Computed values

formula  symmetry  case  functional  remark  result
SrCaLa2Pd4As4  C2/m  -  PET-OMat-S (machine-learned potential)  -  formation energy -1.12 eV per atom
SnPt2Ti2Si  Pm  indium-on-silicon substitution, 1b position, fractional coordinates 0.62, 0.5, 0.37, optimal growth conditions for forming the defect  r²SCAN with HSE06 band edges  -  formation energy (E_F = E_g/2) -0.26 eV
CdCu2SiTe2S2  Fmm2  free holes  r²SCAN+SOC  The undoped crystal's own electrons and holes change the coefficient by 10 μV/K or more up to 10¹⁸ per cm³ at 600 K and up to 10¹⁹ at 900 K, and the second set's often at heavier doping and lower temperature too. Those values, of which some even have their sign reversed, hang on the gap, and on giving electrons and holes the same relaxation time. r2SCAN usually makes a gap too narrow. HSE06 gives these bands a gap of 1.14 eV  max. power factor/τ (T = 300 K) 20 ×10¹⁰ W/(m K² s); max. power factor/τ (T = 600 K) 43 ×10¹⁰ W/(m K² s); max. power factor/τ (T = 900 K) 58 ×10¹⁰ W/(m K² s)
CaZnP  C2/m  -  r²SCAN+rVV10  -  formation energy -0.90 eV per atom